First-principles data

cubic intermetallic HfNiCuZn (F-43m) by r2SCAN => plasma frequency ω_p 4.88 eV, RMS Fermi velocity 4.52 ×10⁵ m/s, bulk resistivity × electron mean free path 9.83 ×10⁻¹⁶ Ω m²
hexagonal WS2 (0001)/tetragonal Cu2WS4 (001) heterojunction by r2SCAN+rVV10 with HSE06 band edges => ΔE_v (WS2 relative to Cu2WS4) 0.88 eV, ΔE_c (WS2 relative to Cu2WS4) 0.08 eV
tetragonal intermetallic Sr2MgPd3Sn4 (P-4m2) by r2SCAN => resistivity–mean free path product along the worst axis 25.0 ×10⁻¹⁶ Ω m²
monoclinic nickel plutonium chloride NiPuCl6 (C2/m) by r2SCAN+U+rVV10 => Ni-projected spin moment magnitude from a calculation with spin-orbit coupling 1.67 μB, Pu-projected spin moment magnitude from a calculation with spin-orbit coupling 3.67 μB
rhombohedral strontium gold phosphide Sr2AuP (R3m) by PBEsol => enthalpy of formation -0.81 eV per atom
tetragonal yttrium iridium copper silicide YIrCuSi2 (I-4m2) by r2SCAN => electric field gradient V_zz at Si -1.78 ×10²¹ V/m²
Ca2Zn4Ga3Si (P-4m2), Ag substituting for Zn (site 3 of 3), 1 in 12 by r2SCAN+SOC (remark: doubtful) => density of states N(E) averaged over approximately E_F ± 0.4 eV 0.288 states/eV per atom
trigonal YbGeTeO6 (P312) by r2SCAN => enthalpy of formation -1.96 eV per atom
monoclinic InSeF (C2/m) by r2SCAN+rVV10 => C44 13.3 GPa, C55 22.5 GPa, C66 3.9 GPa, C15 -14.9 GPa, C25 -8.6 GPa, C35 -18.1 GPa
orthorhombic GeSi3C3Sn (Amm2) by PET-OMat-S (machine-learned potential) => lowest optical phonon frequency at Γ (imaginary shown as negative) 105.6 cm⁻¹
NaLiZnO2 (P3m1), -1.2% uniaxial strain along [0001] by HSE06 => average lateral strain 0.293 %
trigonal intermetallic Mg6Pd10Cu (P-31m) by r2SCAN => first-neighbor distance r(Mg–Pd) 2.58 angstrom, first-neighbor distance r(Pd–Cu) 2.63 angstrom, smallest palladium–palladium separation d_min 2.69 angstrom
triclinic intermetallic AuZn6Ga (P-1) by r2SCAN => small-sphere absorption in water over the 400–700 nm range 9.2 μm²/μm³, small-sphere absorption in water over the 700–1350 nm range 3.2 μm²/μm³
orthorhombic intermetallic Hf3NbRu4 (Pmmm) by r2SCAN => electric field gradient V_zz at Nb 0.69 ×10²¹ V/m², niobium electric field gradient (EFG) asymmetry parameter 0.02, magnitude of the Nb quadrupole coupling constant 5.32 MHz, highest Nb NQR frequency 0.886 MHz
rhombohedral Mg6BaSi2As2 (R-3m) by HSE06 => computed direct band gap 1.77 eV
monoclinic intermetallic Hf4VSn (C2/c) by r2SCAN => first-neighbor distance r(Hf–V) 2.72 angstrom, first-neighbor distance r(Hf–Sn) 2.96 angstrom
monoclinic intermetallic Ba3Mg2Au4 (C2/m) by r2SCAN => unscreened free-electron (Drude) plasma energy 3.23 eV, minimum Drude plasma frequency over polarization directions 2.73 eV, lowest plasmon excitation energy 7.57 eV, −ε_1/ε_2 at 633 nm 0.74, α_s (opaque sample) 38 %, T_vis of a 10 nm film 43 %
triclinic potassium titanium fluoride K3TiF6 (P-1) by r2SCAN+U => E_hull 15 meV/atom, mass per unit volume 2.74 g cm⁻³
rhombohedral AgSr3SbO6 (R-3c), mobile electrons by r2SCAN+SOC => thermoelectric power (TEP) at 900 K with doping of 1e+18 per cubic centimetre -516 μV/K, thermoelectric power (TEP) at 900 K with doping of 1e+19 per cubic centimetre -320 μV/K, thermoelectric power (TEP) at 900 K with doping of 1e+20 per cubic centimetre -142 μV/K
rock salt calcium oxide(100) slab (Fm-3m), terminated by CaO over CaO by r2SCAN => position of filled surface states above the valence band edge 0.14 eV, energy of the lowest unoccupied surface state below the CBM 0.57 eV, average surface stress (f_xx + f_yy)/2 (positive in tension) 2.0 N/m
tetragonal hafnium tin oxide HfSnO4 (I-4m2), absolute temperature 300 K by r2SCAN => lattice contribution to the thermal conductivity along a within one grain of size 100 nm 16 W/(m·K), lattice contribution to the thermal conductivity along b within one grain of size 100 nm 16 W/(m·K), κ_L along c in a single 100 nm grain 6.5 W/(m·K)
tetragonal magnesium iridium aluminum boride Mg2Ir5AlB2 (P4/mbm) by r2SCAN => small-sphere absorption in water over the 400–700 nm range 16 μm²/μm³, small-sphere absorption in water over the 700–1350 nm range 9.1 μm²/μm³
Cs2MnF6 (Fm-3m) by r2SCAN+SOC => net spin magnetization 0.20 T
Cr2MnSi (Immm) by r2SCAN => unscreened free-electron (Drude) plasma energy 3.07 eV, minimum Drude plasma frequency over polarization directions 1.56 eV, lowest plasmon excitation energy 21.90 eV, α_s (opaque sample) 44 %, T_vis of a 10 nm film 13 %, width of the photon-energy range with hyperbolic dispersion 0.00 eV